Within ensemble Monte Carlo (on r2SCAN's valleys corrected by HSE06), Hg₂MgTe₃ (Cc, No. 9) is found to have a percentage fall in electron velocity from its maximum on doubling the field of 32 %, a maximum of the electron velocity–field curve of 1.51 10⁷ cm/s, an electric field to reach 90% of the maximum electron drift velocity of 8.4 kV/cm, a Monte Carlo electron mobility along the field of 1700 cm²/Vs, a field strength at which the electron drift velocity v_d peaks of 11 kV/cm and an average electron energy at 100 kV/cm of 1.049 eV.